Calculated properties

La3SnTe2 (Immm) was studied in PBEsol + SOC, where its EPC constant λ equals 0.20, its partial λ of the lowest three phonon branches relative to λ_tot equals 16 %, its SC transition temperature (Tc) equals 0.00 K, its anisotropic superconducting transition temperature equals 0.00 K, its Sommerfeld constant γ including the electron-phonon factor (1 + λ) equals 6.8 mJ/(K² mol of formula units) and its electronic density of states N(EF) for both spin directions equals 0.40 per eV per atom. Within r²SCAN, Co2Al2Si (P-3m1) is found to have an EPC constant λ of 0.24, a partial λ of the lowest three phonon branches relative to λ_tot of 29 %, a SC transition temperature (Tc) of 0.00 K, an anisotropic superconducting transition temperature of 0.00 K, a Sommerfeld constant γ including the electron-phonon factor (1 + λ) of 8.5 mJ/(K² mol of formula units) and an electronic density of states N(EF) for both spin directions of 0.58 per eV per atom.